First-principles data

* Ca2CuF8 [C2/m], +1% biaxial strain in the (010) plane: PBEsol+DMFT Sommerfeld coefficient 42.41 mJ/(mol K²)
* TiW3 [Fm-3m]: GGA-PBEsol wavenumber of the lowest-lying optical phonon at the Brillouin zone centre (negative if imaginary) 160.6 cm⁻¹, linear CTE α_avg (300 K) 5.358 ppm/K, macroscopic Grüneisen parameter at 300 K 1.685, heat capacity C_p at 300 K 96.08 J/(mol K), standard entropy at 298.15 K 126.28 J/(mol K)
* Eu2Os2Si2B [C2/m]: r²SCAN E above hull 0.0 meV per atom, cohesive energy 5.79 eV per atom, density of states at the Fermi level 0.93 per eV per atom, band value of the electronic specific heat coefficient 15.33 mJ/(mol K²), mass density 9.51 g/cm3, spin-orbit-corrected formation energy per atom -0.629 eV per atom
* MgPd3B [Cc]: r²SCAN E above hull 51 meV per atom, cohesive energy 4.53 eV per atom, density of states at the Fermi level 0.21 per eV per atom, band value of the electronic specific heat coefficient 2.45 mJ/(mol K²), mass density 8.45 g/cm3
* NiPt15Zn4 [P4/mmm]: r²SCAN E above hull 2 meV per atom, cohesive energy 5.10 eV per atom, density of states at the Fermi level 0.88 per eV per atom, band value of the electronic specific heat coefficient 41.8 mJ/(mol K²), mass density 18.37 g/cm3, spin-orbit-corrected formation energy per atom -0.289 eV per atom
* FeCo8 [I4/mmm], -1% uniaxial strain along [100]: PBEsol+DMFT Sommerfeld coefficient 101.79 mJ/(mol K²)
* HfB2O5 [P3_1]: harmonic phonons in HSE06 (as a correction to r2SCAN's) upper-to-lower edge frequency ratio of the lowest phonon band gap (HSE06, 1 if no gap) 1.01, zero-point vibrational energy calculated with HSE06 112.4 meV per atom, HSE06 vibrational entropy S_vib at 298 K 93.6 J/(mol K), HSE06 harmonic constant-volume heat capacity C_V at 298 K 108.8 J/(mol K)
* Sr6Sn2ON [Fm-3m]: r2SCAN+rVV10 E above hull 0.0 meV per atom, cohesive energy 3.93 eV per atom, density of states at the Fermi level 0.50 per eV per atom, band value of the electronic specific heat coefficient 11.8 mJ/(mol K²), mass density 4.79 g/cm3, spin-orbit-corrected formation energy per atom -1.306 eV per atom
* Hf2FeMg [P4/mmm]: PBEsol+DMFT Sommerfeld coefficient 12.688 mJ/(mol K²)
* YNi3Cu2 [P6/mmm]: PBEsol+DMFT Sommerfeld coefficient 13.704 mJ/(mol K²)
* Sr3S2Se [P-3m1]: GGA-PBEsol heat capacity C_p at 300 K 145.68 J/(mol K), standard entropy at 298.15 K 217.68 J/(mol K), directionally averaged long-wavelength refractive index 2.250, Δn (n_e − n_o) -0.004
* Co5Pd [P-6m2]: PBEsol+DMFT Sommerfeld coefficient 93.78 mJ/(mol K²)